orthorhombic SrGaBi intermetallic (Pnma) by r²SCAN+rVV10 => Fermi-level DOS including spin-orbit effects 0.09 per eV per atom
orthorhombic Sr₃SnBi₃ intermetallic (Pnma) by r²SCAN+rVV10 => Fermi-level DOS including spin-orbit effects 0.12 per eV per atom